Computed values

Within DFT-PBEsol, cubic BN is found to have a volume of the unit cell of 46.96 Å³ and a number of formula units Z of 4.